Computed values

When the actinium iron hafnium oxide AcFeHfO₅ (C2/c) is calculated with r2SCAN+U, the sizes of spin moments (with spin-orbit coupling, Fe) is 3.77 μB.
We ran r²SCAN on Hf3TiPt4 (Pm) and found that its field gradient Vzz (Ti) is 2.81 ×10²¹ V/m², its field gradient's asymmetry (Ti) is 0.88, its quadrupole coupling size (Ti) is 16.8 MHz and its highest NQR line (Ti) is 3.30 MHz.
We ran r2SCAN+U on the copper nickel gallium fluoride CuNiGaF₆ (P3̄1c) and found that its shear modulus is 12.4 GPa, its Young's modulus is 35.1 GPa, its Poisson ratio is 0.42, its density is 4.78 g/cm³, its hydrostatic bulk modulus is 63.4 GPa and its universal anisotropy index is 6.9.
When laurite (RuS₂) is calculated with HSE06, the calculated least direct gap is 2.12 eV and the calculated band gap with spin-orbit coupling is 1.72 eV. In the lab, it shows a smallest direct gap of 1.85 eV and a band gap of 1.4 eV (laurite, approximate value).